Calculated properties

Crystal & Space group & Case & Theory & Remark & Result \\
\hline
Ca$_{2}$AuGa & Amm2 & - & DFT (r2SCAN) & - & volume 25.7 Å³ per atom \\
Ba$_{2}$CaB$_{6}$O$_{12}$ & R-3 & - & derived from diffusion Monte Carlo on cohesion (with LDA's fixed nodes) and from the RPA on formation and cohesion (on r2SCAN's orbitals) & - & shortfall of the RPA's cohesive energy 0.32 eV per atom \\
HgCdTe2 & I-42d & at 300 K & r2SCAN+rVV10 & - & median free path (heat carriers) 10 nm; median speed (heat carriers) 1.4 km/s; median lifetime (heat carriers) 11 ps \\
C$_{2}$H$_{7}$N$_{3}$S & P2$_{1}$/c & - & r2SCAN+SOC & - & valence spin splitting 0.00 meV; valence spin splitting coefficient α 0.00 eV Å; conduction spin splitting 0.00 meV; conduction spin splitting coefficient α 0.00 eV Å \\
Ba$_{2}$BiInSe$_{5}$ & Cmc2$_{1}$ & - & r2SCAN+rVV10 and r2SCAN & - & electron Frohlich coupling 1.23; electron polaron binding 23 meV; electron polaron mass 0.30 m_e; hole Frohlich coupling 2.12; hole polaron binding 40 meV; hole polaron mass 1.1 m_e \\
(10-10) Au$_{2}$Cu$_{3}$InSn$_{6}$ surface & P-3m1 & slab thickness = 3.7 Å & HSE12 & - & calculated band gap 0.00 eV \\
amorphous B$_{2}$C$_{3}$ (mass density 2.356 g cm⁻³) & - & - & r2SCAN+rVV10 & a learned potential made the glass & harmonic heat capacity (500 K) 1.47 J/(g K); harmonic heat capacity (600 K) 1.63 J/(g K) \\
Ti$_{3}$O$_{5}$(SeO$_{3}$) & P1 & holes & HSE06+SOC & - & Seebeck coefficient at 600 K (doping 1e+18 per cm³) 758 μV/K; Seebeck coefficient at 600 K (doping 1e+19 per cm³) 560 μV/K; Seebeck coefficient at 600 K (doping 1e+20 per cm³) 362 μV/K; Seebeck coefficient at 600 K (doping 1e+21 per cm³) 165 μV/K \\
CaY$_{2}$H$_{8}$ & Immm & - & DFT (r2SCAN) & - & electron mass (along a) 0.59 m_e; electron mass (along c) 0.75 m_e; electron mass (along b) 1.5 m_e \\
yavapaiite-type BaGe(PO$_{4}$)$_{2}$ & - & point defect K$_\text{Ba}$ & DD-RSH-CAM & further charges may be stable & transition level above valence band (0/-1) 2.10 eV; transition level below conduction band (0/-1) 7.00 eV \\
MgGa$_{2}$TeS$_{6}$ & C2/c & - & DFT (r2SCAN) & - & electron mass (along b) 0.58 m_e; electron mass (at 7° from [10−1]) 0.71 m_e; electron mass (at 27° from [101]) 2.9 m_e \\
ScSi on Si(111), with segregated Ba & - & - & DFT (r2SCAN) & - & interface energy 0.79 J/m² \\
Ag$_{3}$Zn$_{2}$In$_{2}$ & P-1 & - & DFT (r2SCAN) & - & field gradient Vzz (Zn) 3.16 ×10²¹ V/m²; field gradient's asymmetry (Zn) 0.41; quadrupole coupling size (Zn) 9.33 MHz; highest NQR line (Zn) 2.72 MHz; field gradient Vzz (In) 13.0 ×10²¹ V/m²; field gradient's asymmetry (In) 0.36 \\
LiBaLuS$_{3}$ & C2/m & - & DFT (r2SCAN) & - & density 4.89 g/cm³; energy above competing phases 23 meV/atom; cohesive energy 5.00 eV/atom \\
BiIn$_{2}$SbTe$_{4}$ & P2/m & 121Sb Mössbauer spectrum & r2SCAN+rVV10 & - & isomer shift against InSb (Sb) -6.13 mm/s; quadrupole coupling (Sb) 0.53 mm/s; field gradient Vzz (Sb) -1.21 ×10²¹ V/m²; field gradient's asymmetry (Sb) 0.26 \\
C$_{4}$H$_{8}$Br$_{4}$STe & P-1 & - & r2SCAN+rVV10 & - & nearest neighbours (C–H) 1.09 Å; nearest neighbours (C–S) 1.83 Å; nearest neighbours (Te–Br) 2.56 Å; nearest neighbours (H–Br) 2.80 Å \\